Computed values

a β-RbCuC$_{2}$(1 1 0) slab (12.6 Å thin film) was studied in DFT-r2SCAN, where its surface energy γ equals 0.17 J m-2.
Within DFT-r2SCAN, a tetragonal Y$_{2}$BC$_{2}$(1 1 0) slab (I4/mmm) is found to have a surface energy γ of 1.20 J m-2.
Within r2SCAN+rVV10, a cubic ordered Cd$_{0.25}$Zn$_{0.75}$S(3 3 1) slab (P-43m) (remark: may be polar) is found to have a surface energy γ of 0.82 J m-2.
Within DFT-HSE06, a cubic RuPdZnGa(1 1 0) slab (F-43m) (6.4 Å thin film) (remark: doubtful: it includes the strain energy of another functional's geometry) is found to have a surface energy γ of 1.75 J m-2.
Within DFT-r2SCAN, a cubic Y$_{3}$In$_{5}$O$_{12}$(1 0 0) slab (Ia-3d) (remark: may be polar) is found to have a surface energy γ of 1.61 J m-2.
Within r2SCAN+U, a cubic Sr$_{16}$Ti$_{9}$Tc$_{7}$O$_{48}$(1 0 0) slab (Fm-3m) is found to have a surface energy γ of 1.30 J m-2.
an orthorhombic Dy$_{3}$GaS$_{6}$(1 3 1) slab (Cmc2$_{1}$) was studied in r2SCAN+rVV10, where its surface energy γ equals 0.86 J m-2.
a monoclinic CaLa$_{2}$CeN$_{4}$(1 0 1) slab (C2/m) was studied in DFT-r2SCAN, where its surface energy γ equals 0.67 J m-2.
Within DFT-r2SCAN, the (10-10) surface of Mg3Al14O24 (P-3m1) is found to have a surface energy γ of 1.51 J m-2.
a cubic La$_{2}$Po$_{2}$O$_{7}$(3 3 1) slab (Fd-3m) was studied in DFT-r2SCAN, where its surface energy γ equals 0.65 J m-2.
The (1 2 1) face of cementite (iron carbide) (Pnma) was studied in DFT-r2SCAN, where its surface energy γ equals 2.19 J m-2.
Within r2SCAN+rVV10, a monoclinic Sr$_{3}$GaAlP$_{4}$(1 0 1) slab (C2) is found to have a surface energy γ of 0.66 J m-2.
a tetragonal Ba$_{3}$LaO$_{4}$(1 0 0) slab (I4/mmm) (13.4 Å thin film) was studied in DFT-r2SCAN, where its surface energy γ equals 0.38 J m-2.
an orthorhombic Mn$_{3}$NiGe$_{3}$(1 0 1) slab (Pnma) was studied in DFT-r2SCAN, where its surface energy γ equals 1.33 J m-2.
Within r2SCAN+rVV10, a triclinic P$_{4}$O$_{7}$Se(1 0 -1) slab (P-1) is found to have a surface energy γ of 0.14 J m-2.
Within r2SCAN+rVV10, an orthorhombic FeBi$_{3}$(2 0 1) slab (Pnma) is found to have a surface energy γ of 0.36 J m-2.
a trigonal CaAg$_{2}$Te$_{2}$(10-12) slab (P-3m1) was studied in DFT-r2SCAN, where its surface energy γ equals 0.31 J m-2.
Within DFT-r2SCAN, the (1 1 0) face of tetragonal TlGaTe$_{2}$ (thallium gallium telluride) (I4/mcm) (remark: may be polar) is found to have a surface energy γ of 0.46 J m-2.
a cubic ZnNi$_{3}$O$_{4}$(1 0 0) slab (Pm-3m) was studied in r2SCAN+U, where its surface energy γ equals 1.06 J m-2.
an orthorhombic YCuO$_{3}$(1 0 0) slab (Pnma) (outermost layer 2 O, subsurface Y) was studied in DFT-r2SCAN, where its surface energy γ equals 1.17 J m-2.
The (11-20) surface of Ag5Al3 (R3m) (4.4 Å film) was studied in DFT-PBEsol (remark: doubtful: this method may have relaxed the cell to another structure than the given one), where its surface energy γ equals 1.20 J m-2.
a hexagonal WMo$_{2}$Se$_{6}$(0001) slab (P-6m2) (outermost layer Se, subsurface Mo, Se and Se) was studied in r2SCAN+rVV10, where its surface energy γ equals 0.13 J m-2.
a tetragonal ordered MgS$_{0.5}$Te$_{0.5}$(1 1 0) slab (I-42d) (8.6 Å thin film) was studied in PET-OMAD-S (machine-learned potential), where its surface energy γ equals 0.44 J m-2.
Within DFT-r2SCAN, the (10-11) surface of Ti2Al (P63/mmc) is found to have a surface energy γ of 2.23 J m-2.
a trigonal BiGeTe$_{3}$(11-26) slab (P-31m) (outermost layer Te (out of BiGeTe$_{3}$), subsurface Ge$_{0.5}$Te$_{1.5}$ (out of BiGeTe$_{3}$), BiGe$_{0.5}$Te$_{1.5}$ (out of BiGeTe$_{3}$), BiGeTe$_{2}$ (out of BiGeTe$_{3}$) and BiGeTe$_{3}$) was studied in r2SCAN+rVV10, where its surface energy γ equals 0.29 J m-2.
Within r2SCAN+rVV10, the (1 1 1) face of monoclinic B$_{2}$F$_{4}$ (diboron tetrafluoride) (P2$_{1}$/c) is found to have a surface energy γ of 0.17 J m-2.
a fluorite neptunium dioxide(1 1 0) slab (3.8 Å thin film) was studied in DFT-r2SCAN (remark: doubtful: it includes the strain energy of another functional's geometry), where its surface energy γ equals 1.21 J m-2.
Within DFT-HSE06, a monoclinic NbMoGe$_{4}$(1 0 0) slab (C2/m) (12.5 Å thin film) (remark: doubtful: it includes the strain energy of another functional's geometry) is found to have a surface energy γ of 1.52 J m-2.
Within r2SCAN+U, a monoclinic Sr$_{3}$Fe$_{2}$WO$_{9}$(1 1 0) slab (C2/m) (outermost layer half a layer of Fe, subsurface O (out of SrO$_{3}$), half a layer of Fe, SrO$_{2}$ (out of SrO$_{3}$), half a layer of Fe and SrO) is found to have a surface energy γ of 1.25 J m-2.
a cubic ZrNi$_{4}$Zn(1 1 0) slab (F-43m) (spin polarisation off) was studied in DFT-r2SCAN, where its surface energy γ equals 2.27 J m-2.
The (100) surface of Ag8Cu (C2/m) (8.7 Å film) was studied in WC, where its surface energy γ equals 1.31 J m-2.
The (101) surface of NbPd2Al3 (P4/mmm) (14.1 Å film) was studied in PET-OMat-S (machine-learned potential), where its surface energy γ equals 1.64 J m-2.